DFT (r2SCAN) run on PaSrF6 [Fm-3m] finished: unit cell volume (Z = 4) = 788.5 Å³, volume per atom = 24.64 Å³